DFT results

formula & symmetry & functional & remark & result \\
\hline
potassium phosphide K$_{2}$P$_{3}$ & Fmmm, #69 & LAK & - & unit cell volume (Z = 8) 1142 Å³ \\
intermetallic Mn$_{2}$Ni$_{4}$GaSn & P4/mmm, #123 & r²SCAN & - & conventional cell volume 102.5 Å³; number of atoms in the cell 8 \\
indium aluminum oxide InAlO$_{3}$ & R3c, #161 & PW91 & - & unit cell volume (hexagonal axes, Z = 6) 315.6 Å³ \\
CrTa$_{2}$CN$_{2}$ & I4/mmm, #139 & r²SCAN & doubtful & volume of the unit cell (12 atoms) 126.7 Å³ \\
SnSiGe$_{2}$ & P3m1, #156 & GFN1-xTB (tight binding) & - & unit cell volume 204.2 Å³; number of formula units Z 2 \\
sodium tantalum fluoride NaTaF$_{6}$ & Fm$\bar{3}$m, #225 & PBEsol+D3(BJ)-ATM & - & unit cell volume 583.4 Å³; number of formula units Z 4 \\
sodium gold zirconium telluride NaAu$_{3}$ZrTe$_{4}$ & P$\bar{4}$2m, #111 & GGA-PBEsol & - & unit-cell volume (Z = 1) 267.0 Å³; volume per atom 29.67 Å³ \\
CuAsCl$_{4}$ & C2/m, #12 & PET-OMAD-S+D3(BJ) (machine-learned potential) & - & unit-cell volume (Z = 2) 249.1 Å³ \\
V3Ir & Fm-3m & LDA & - & conventional cell volume 204.6 Å³; number of formula units Z 4 \\
intermetallic HfCuAg$_{2}$ & P4mm, #99 & r²SCAN & - & conventional cell volume 340.8 Å³; number of atoms in the cell 20 \\
spinel MgRh$_{2}$O$_{4}$ & - & r²SCAN+rVV10 & - & unit cell volume 619.4 Å³; number of formula units Z 8 \\
vacancy-ordered double perovskite Cs$_{2}$PtI$_{6}$ & - & r²SCAN & - & conventional cell volume 1548 Å³; number of atoms in the cell 36; volume per atom 43.01 Å³ \\
RbSbS$_{2}$ & C2/c, #15 & r²SCAN+rVV10 & - & cell volume V (16 atoms) 505.6 Å³; volume per atom 31.60 Å³ \\
LaNi$_{2}$PO & Cmcm, #63 & GGA-PBEsol & - & unit cell volume 267.3 Å³; number of formula units Z 4; volume per atom 13.37 Å³ \\
VMo & Cmmm & OFR2 & - & unit cell volume (4 atoms) 56.95 Å³ \\
filled skutterudite EuOs$_{4}$Sb$_{12}$ & - & revPBE+D3 & - & unit cell volume (Z = 2) 797.6 Å³ \\
calcium ruthenium oxide CaRuO$_{4}$ & I4$_{1}$/amd, #141 & r²SCAN & - & unit cell volume (24 atoms) 355.2 Å³ \\
intermetallic Ti$_{3}$Fe$_{4}$Al$_{4}$ & Immm, #71 & GGA-PBE & - & volume of the unit cell (22 atoms) 310.0 Å³ \\
Ta3MnFe2 & P4/mmm & r²SCAN & - & conventional cell volume 85.56 Å³; number of atoms in the cell 6; volume per atom 14.26 Å³ \\
hafnium molybdenum nitride HfMo$_{3}$N$_{4}$ & C2/m, #12 & PET-OMAD-S (machine-learned potential) & - & unit-cell volume (16 atoms) 164.2 Å³ \\
intermetallic Zr$_{2}$CoCuSn$_{2}$ & P$\bar{4}$m2, #115 & GGA-PBEsol & - & unit cell volume (6 atoms) 113.5 Å³ \\
Ag$_{2}$CdSnTe$_{3}$S & P1, #1 & r²SCAN & - & conventional cell volume (Z = 1) 251.0 Å³; volume per atom 31.37 Å³ \\
ZnMn2OF4 & Imm2 & r²SCAN+U & - & cell volume (Z = 2) 197.4 Å³; volume per atom 12.34 Å³ \\
V$_{2}$CP MAX phase & - & r²SCAN & - & unit cell volume 88.16 Å³; number of formula units Z 2 \\
LaCoNb$_{2}$O$_{7}$Br & P4/mmm, #123 & PET-OMat-S (machine-learned potential) & - & conventional cell volume 185.9 Å³; number of formula units Z 1; volume per atom 15.49 Å³ \\
rutile SnO$_{2}$ & P4$_{2}$/mnm, #136 & r²SCAN & - & volume of the conventional unit cell 72.51 Å³; number of atoms in the cell 6; volume per atom 12.09 Å³ \\
In5Bi3 & I4/mcm & r²SCAN+rVV10 & - & volume of the conventional unit cell 901.4 Å³; number of formula units Z 4 \\
lithium lanthanum silver sulfide LiLa$_{20}$Ag$_{3}$S$_{32}$ & I$\bar{4}$, #82 & r²SCANh & - & cell volume (Z = 2) 2659 Å³ \\
RbTeS$_{2}$ & P1, #1 & GGA-PBEsol & - & unit cell volume (Z = 2) 256.6 Å³ \\
vanadium silicide VSi & P2$_{1}$3, #198 & MACE-MPA-0 (machine-learned potential) & - & unit cell volume (Z = 4) 106.1 Å³ \\
gadolinium manganese oxide Gd$_{2}$Mn$_{2}$O$_{7}$ & C2/m, #12 & PET-OMat-S (machine-learned potential) & - & unit cell volume 334.9 Å³; number of formula units Z 2 \\
CsCl-type LiHg & - & MACE-MPA-0 (machine-learned potential) & - & volume of the unit cell (2 atoms) 36.97 Å³; volume per atom 18.48 Å³ \\